Within GGA-PBEsol, Zr₃Ir₂Cu [Cmmm] is found to have a cell volume V of 206.7 Å³, a number of atoms in the cell of 12 and a volume per atom of 17.23 Å³.

ZnGeN2 [R3m] was studied in RPBE+U, where its cell volume V (hexagonal axes) equals 143.2 Å³ and its number of atoms in the cell equals 12.

Within GGA-PBEsol, Sr₃Ca₃Pt₃Ag₂Au [C2] is found to have a unit cell volume (24 atoms) of 609.8 Å³.

MgPbSSe [C2/m] was studied in r²SCAN, where its unit cell volume (Z = 4) equals 374.2 Å³.

Within r²SCAN, LaAlO3 [P63/mmc] is found to have a unit cell volume (10 atoms) of 135.1 Å³.

Within r²SCAN, ordered Ga₀.₅Al₀.₅P₀.₅As₀.₅ [R3m] is found to have a volume of the conventional unit cell (hexagonal axes) of 258.6 Å³, a number of atoms in the cell of 12 and a volume per atom of 21.55 Å³.

Within r²SCAN, Zr₃RhO [Cmcm] is found to have a unit-cell volume of 335.8 Å³ and a number of atoms in the cell of 20.

K₃CuF₅ [C2/c] was studied in r²SCAN, where its unit-cell volume (36 atoms) equals 582.5 Å³.

MgPtZn [Amm2] was studied in r²SCAN, where its unit cell volume (12 atoms) equals 181.9 Å³ and its volume per atom equals 15.16 Å³.

Rb₃NbTe₄ [I4̄3m] was studied in r²SCAN, where its volume of the conventional unit cell equals 697.0 Å³ and its number of atoms in the cell equals 16.

CuCd(SeO₃)₂ [P2₁/c] was studied in vdW-DF-cx, where its volume of the unit cell equals 562.0 Å³ and its number of atoms in the cell equals 40.

Within r2SCAN+rVV10, TiTaNbAl₅ [P4/mmm] is found to have a cell volume (8 atoms) of 128.3 Å³.